DFT results

At the HSE level, AlInPSb (No. 17) shows a unit-cell volume of 217.4 Å³, a number of formula units Z of 2 and a volume per atom of 27.17 Å³. At the r2SCAN+D3(BJ) level, ScZnAsO (R-3m) shows a unit-cell volume (hexagonal axes, Z = 6) of 368.2 Å³. According to PET-OMAD-S (machine-learned potential), ZrSi2N4 (No. 74) has a unit-cell volume (28 atoms) of 282.6 Å³. According to r²SCAN, OsHfSb (No. 216) has a unit-cell volume (12 atoms) of 252.0 Å³ and a volume per atom of 21.00 Å³. At the SCAN level, cubic double perovskite BiLuBa2O6 shows a unit-cell volume (40 atoms) of 620.6 Å³. According to PBEsol+D3(BJ), CaO (calcia) (No. 221) has a unit-cell volume (Z = 1) of 23.45 Å³ and a volume per atom of 11.72 Å³. According to r2SCAN+U+rVV10, Mn4NI5 (No. 82) has a unit-cell volume of 644.2 Å³ and a number of formula units Z of 2. According to HSE, Zn2GeTe4 (No. 121) has a unit-cell volume of 438.7 Å³ and a number of atoms in the cell of 14. At the r²SCAN level, Gd2MgHfO6 (P21/m) shows a unit-cell volume of 248.2 Å³ and a number of formula units Z of 2. According to r2SCAN+rVV10, V4Bi2O13 (No. 36) has a unit-cell volume of 905.2 Å³, a number of atoms in the cell of 76 and a volume per atom of 11.91 Å³. According to PET-MAD-S 1.6 (machine-learned potential), Zn3PbTeSe3 (No. 6) has a unit-cell volume (8 atoms) of 215.5 Å³. According to MACE-MPA-0+D3(BJ) (machine-learned potential), CuPO2H2 (No. 12) has a unit-cell volume of 279.7 Å³ and a number of formula units Z of 4.